## PaLiCl5 (space group No. 15)
r2SCAN+rVV10 shifted to the HSE06 gap results
static refractive index n(0): 1.67
electronic dielectric constant: 2.78
n at 589 nm: 1.69
long-wavelength birefringence: 0.035
birefringence at a wavelength of 589 nm: 0.038
V_d: 43

## TaSrBaN3 (space group No. 15)
r2SCAN shifted to the HSE06 gap results
static refractive index n(0): 2.49
electronic dielectric constant: 6.19
n at 589 nm: 2.67
long-wavelength birefringence: 0.165
birefringence at a wavelength of 589 nm: 0.235
lowest photon energy with direct absorption coefficient α_dir ≥ 1 μm⁻¹: 2.87 eV